DFT results

With HSE06 hybrid DFT, we obtain for Pb$_{2}$Zn$_{5}$S$_{7}$ [R3m, rhombohedral] an electron band mass of 1.04 m_0. With TM, we obtain for MnCdAl$_{4}$O$_{8}$ [F$\bar{4}$3m, cubic] a theoretical band gap of 1.73 eV.